At the r2SCAN level, La3ScAl8 (#160) shows a La-5d N(E_F) per eV per La atom of 0.92, a La-4f N(E_F) per eV per La atom of 0.11, a Sc-3d N(E_F) per eV per Sc atom of 1.20 and an Al-3p N(E_F) per eV per Al atom of 0.42.